Simulation summary

GeHfO3 (Pm-3m, cubic) by PBEsol => conventional cell volume 66.60 Å³, number of atoms in the cell 5, volume per atom 13.32 Å³
LaIrZn (P-62m, hexagonal) by r2SCAN => conventional cell volume 187.6 Å³, number of formula units Z 3
LiTh4Sb2Te3 (P-3m1, trigonal) by r²SCAN+rVV10 => conventional cell volume 310.0 Å³, number of atoms in the cell 10
CaY3MgInSe8 (Pmn21, orthorhombic) by r²SCAN+rVV10 => conventional cell volume (28 atoms) 799.1 Å³, volume per atom 28.54 Å³
ordered Hf0.25Zr0.75N (R-3m, rhombohedral) by r2SCAN => conventional cell volume (hexagonal axes, 24 atoms) 286.6 Å³
GdBi2O4I (P4/mmm, tetragonal) by PBEsol => conventional cell volume (Z = 1) 145.9 Å³, volume per atom 18.24 Å³
V5S6 (P6322, hexagonal) by r2SCAN => conventional cell volume (Z = 2) 343.6 Å³
CrOsCo4Al2 (R-3m) by PET-OMat-S (machine-learned potential) => conventional cell volume (hexagonal axes) 291.5 Å³, number of atoms in the cell 24